At the r²SCAN+U level, monoclinic MgMnSi2O6 [C2/c, No. 15] (at 300 K) shows a frequency ω at which the normalized cumulative κL reaches 50% of 89 cm-1 and a frequency ω at which the normalized cumulative κL reaches 90% of 318 cm-1.